Calculated properties

EuRu<sub>2</sub>P<sub>2</sub> in I4/mmm by PBE -> total spin moment per formula unit 6.85 μB
Sr<sub>2</sub>FeTaO<sub>6</sub> in P2<sub>1</sub>/c by r2SCAN+U -> magnetic moment 0.00 μB/formula unit
TlCd<sub>2</sub>GaTe<sub>4</sub> in I-42m by r²SCAN -> total magnetic moment 0.00 μB per formula unit
HgSb<sub>2</sub> in P-3m1 by r2SCAN+rVV10 -> total magnetic moment 0.00 μB per formula unit